Computed values

DFT-r2SCAN predicts that YCoNiGe2 (I-4m2) has a total spin moment of 1.4 μB per formula unit. DFT-r2SCAN gives 1T-NbTe2 (P-3m1, No. 164) a total spin moment of 0.00 μB per formula unit. DFT-r2SCAN predicts that LaNiC2 (Amm2, No. 38) has a total spin moment of 0.00 μB per formula unit. r2SCAN+rVV10 predicts that BaMgSnBi (I4/mmm) has a total spin moment of 0.00 μB per formula unit. DFT-r2SCAN gives Rb4Fe3O6 (C2/m) a total spin moment of 0.00 μB per formula unit. HSE06+D3 gives chalcopyrite LiInSe2 (I-42d, No. 122) a total spin moment of 0.00 μB per formula unit. DFT-r2SCAN predicts that Li4Ga3AlGe4 (P-4m2, No. 115) has a total spin moment of 0.00 μB per formula unit. DFT-r2SCAN gives LiAgCu2HfTe2S2 (Cmm2, No. 35) a total spin moment of 0.00 μB per formula unit. r2SCAN+U predicts that La2NiRhO6 (P21/c, No. 14) has a total spin moment of 0.00 μB per formula unit. HSE12s predicts that Fe5Ni6Ga (C2/m, No. 12) (remark: another spin order may be lower) has a total spin moment of 20.36 μB per formula unit. DFT-PBEsol predicts that HfCr3N4 (Pm-3m, No. 221) (remark: not the ground state) has a total spin moment of 8.06 μB per formula unit. r2SCAN+rVV10 gives FeBr3 (R-3c) a total spin moment of 0.00 μB per formula unit. DFT-r2SCAN gives Ti2Mn3Al (Cmcm) (remark: the magnetic order is undecided) a total spin moment of 1.16 μB per formula unit. TASK gives In2Ga2TiN5 (R3m) (remark: another spin order may be lower) a total spin moment of 0.88 μB per formula unit. DFT-r2SCAN gives Ca2ZrMnBi4 (P-4m2) (remark: another spin order may be lower) a total spin moment of 2.87 μB per formula unit. r2SCAN+U gives Y4NiCr3O12 (P-1, No. 2) a total spin moment of 4.0 μB per formula unit. DFT-PBEsol gives Mn2Au3Al (P4mm, No. 99) (remark: another spin order may be lower) a total spin moment of 8.04 μB per formula unit. SCAN gives rhombohedral TiF3 a total spin moment of 1.0 μB per formula unit. DFT-r2SCAN gives Mn2FeCoAl8 (I4/mmm, No. 139) (remark: another spin order may be lower) a total spin moment of 6.02 μB per formula unit. DFT-r2SCAN gives Hf2WB6 (R-3m) a total spin moment of 0.00 μB per formula unit. r2SCANh predicts that Be2PbSnP4 (I-4, No. 82) has a total spin moment of 0.00 μB per formula unit. DFT-r2SCAN predicts that glaserite-type Rb3NaRu2O8 has a total spin moment of 0.00 μB per formula unit. DFT-r2SCAN predicts that Ag6SeF12 (R-3, No. 148) has a total spin moment of 2.00 μB per formula unit. DFT-r2SCAN gives Rb3BaAc2O6 (C2/m, No. 12) a total spin moment of 1.00 μB per formula unit.